DFT results

1. NiCoMnF6 (space group P42nm): HSE06 calculated smallest direct gap 4.86 eV
2. Tl2HgUCl6 (space group P1, no. 1): r²SCAN+U shifted to the HSE06 gap static refractive index n(0) 1.80, clamped-ion dielectric permittivity ε(∞) 3.23, optical constant n at 589 nm 1.84, optical anisotropy Δn in the long-wavelength limit 0.039, optical anisotropy Δn (589 nm) 0.046, reciprocal dispersive power 24
3. macedonite (PbTiO3), Ti-on-Pb antisite defect: HSE06 (remark: further charges may be stable) (1+/2+) CTL above the VBM 1.52 eV, (1+/2+) CTL below the CBM 1.60 eV
4. KNaCa2Cl6 (space group R3, no. 146): r²SCAN+rVV10 ΔHf -2.6 eV per atom
5. AgTaO3/K0.5Na0.5NbO3 interface grown on SrTiO3(001): a dielectric-dependent hybrid with spin–orbit coupling (remark: this method failed a lab check: barrier for electrons) CBM of K0.5Na0.5NbO3 relative to AgTaO3 -0.739 eV
6. Sc2RhAg (space group P4/mmm, no. 123): r2SCAN color coordinate L* 68, CIELAB a* 10, yellowness (b*) 9, colour coordinate C* (CIELAB) 13
7. Gd3MgO (space group Pm-3m), (221) surface: r2SCAN γ_surf 1.0 J/m^2
8. GdHS (space group P-6m2, no. 187): r2SCAN average electron effective mass 0.45 m0
9. VMoO5 (space group Cm, no. 8): r²SCAN+U and HSE06 C11 164 GPa, C12 76.5 GPa, C13 52.6 GPa, C22 335 GPa, C23 37.5 GPa, C33 112 GPa
10. Cs2SrSe2O8 (space group R-3m): MS0 ΔHf -1.7 eV per atom
11. InMoO4 (space group Cmmm, no. 65): r²SCAN+U electron effective mass along [100] 0.85 m0, electron effective mass along c 2.3 m0, effective electron mass in the b direction 7.4 m0
12. Y2NbRu2 (space group Immm, no. 71): r2SCAN interband contribution to ε2 at 0.5 eV 53, interband contribution to ε2 at 0.75 eV 46, interband contribution to ε2 at 1 eV 37, interband contribution to ε2 at 1.25 eV 38, interband contribution to ε2 at 1.5 eV 32, interband contribution to ε2 at 2 eV 22
13. CaZn5Te6 (space group P3m1): HSE06 calculated Eg (direct) 2.050 eV
14. Y4GaSbTe2 (space group P2/m): r²SCAN+rVV10 Y 4d PDOS at EF (states/eV/Y atom) 0.33, Ga 4s PDOS at EF (states/eV/Ga atom) 0.001, Ga 4p PDOS at EF (states/eV/Ga atom) 0.47, Sb 5s PDOS at EF (states/eV/Sb atom) 0.001, Sb 5p PDOS at EF (states/eV/Sb atom) 0.060, Te 5s PDOS at EF (states/eV/Te atom) 0.001
15. Rb3Ca2PaS6 (space group C2/m, no. 12): r²SCAN+rVV10 first-neighbor distance r(Pa–S) 2.67 Å, first-neighbor distance r(Ca–S) 2.85 Å, first-neighbor distance r(Rb–S) 3.27 Å
16. ZnTlN3O6 (space group R3, no. 146): r2SCAN calculated band-gap energy 2.4 eV
17. ZrSi (space group Cmmm, no. 65): r2SCAN electronic DOS in a window of about ±0.2 eV centered on the Fermi energy 0.404 states/eV per atom, average Fermi velocity 4.787 10⁵ m/s
18. NaGa2PSe2 (space group I-4m2, no. 119), (001) face: r²SCAN+rVV10 E_vac − E_VBM 3.1 eV
19. OsIr7 (space group Fm-3m, no. 225): r²SCAN+rVV10 ΔHf 0.0 eV per atom
20. non-crystalline 49Al2O3–30P2O5–21B2O3 (mol%): r²SCAN+rVV10 (remark: a learned potential made the glass) κ_min (Cahill-Pohl, 300 K) 1.1 W/(m·K), Cahill-Pohl minimum thermal conductivity at high temperature 1.3 W/(m·K), vL 5.72 km/s, transverse speed of sound 3.32 km/s
21. Zr2Ni2Sn (space group P4/mbm, no. 127): r2SCAN (remark: has imaginary modes; without LO-TO splitting) highest-frequency Γ mode without LO–TO splitting 251 1/cm
22. Hf2Rh2In (space group P4/mbm, no. 127): r2SCAN ΔHf -0.8 eV per atom
23. OsCl4 (space group Cmmm), neutral Cl vacancy (2-fold site), 30-atom cell, Os-rich: r²SCAN+D3(BJ) E_f 2.3 eV
24. non-crystalline As13Ge10Se53.1Te23.9: a learned potential ρ 4.545 g/cm^3, number density (ρN) 30.613 atoms/nm³, average coordination number 2.355